Within r2SCAN+rVV10, Na$_2$SbAsSeS$_3$ in P1 is found to have a cell volume of 195.4 Å³ and a number of formula units Z of 1.

Al$_3$PAsSb in P3m1 was studied in PET-OMat-S (machine-learned potential), where its cell volume equals 148.0 Å³ and its number of formula units Z equals 1.

Within MACE-MPA-0 (machine-learned potential), Sc2OSeTe in P1 is found to have a volume of the conventional unit cell (15 atoms) of 302.2 Å³ and a volume per atom of 20.15 Å³.

YSc$_2$AlN$_4$ in Cmmm was studied in GGA-PBEsol, where its unit-cell volume (16 atoms) equals 179.6 Å³.

SnBi$_2$Se$_2$Te$_2$ in R3m was studied in GFN1-xTB (tight binding), where its unit-cell volume (hexagonal axes) equals 557.4 Å³ and its number of atoms in the cell equals 21.

Within r²SCAN, Zr$_5$Al$_2$B$_8$ in P$\bar{6}$m2 is found to have a unit cell volume of 186.6 Å³ and a number of atoms in the cell of 15.

Within r²SCAN, LaLuZr2O7 in Imma is found to have a conventional cell volume of 597.6 Å³ and a number of formula units Z of 4.

Within PET-OMAD-S (machine-learned potential), Ta$_4$ZnPbC$_2$ in P$\bar{6}$m2 is found to have a unit cell volume (Z = 1) of 119.6 Å³.

Within GGA-PBEsol, Mn$_4$Co$_5$ in I4/mmm is found to have a volume of the conventional unit cell (Z = 2) of 197.0 Å³.

Within GGA-PBEsol, Lu3RhNi2 in P4/mmm is found to have a unit cell volume (6 atoms) of 104.9 Å³ and a volume per atom of 17.48 Å³.

Within r²SCAN, ScPt$_2$Ag in P4/mmm is found to have a unit cell volume of 65.45 Å³ and a number of formula units Z of 1.

LaHI$_2$ in Cmcm was studied in r2SCAN+D3(BJ), where its volume of the unit cell (Z = 4) equals 481.3 Å³.

Within HSE06+D3(BJ), Bi4Se2S in R-3m is found to have a unit cell volume (hexagonal axes) of 588.2 Å³ and a number of formula units Z of 3.

Na$_2$CaCl$_4$ in Cmmm was studied in PET-OMat-S (machine-learned potential), where its conventional cell volume equals 382.3 Å³, its number of formula units Z equals 2 and its volume per atom equals 27.31 Å³.

Cu$_5$Ga in Cmmm was studied in r²SCAN, where its cell volume (Z = 2) equals 143.1 Å³.

Within GGA-PBEsol, ScIn2N3 in P-3m1 is found to have a cell volume V (Z = 1) of 72.23 Å³.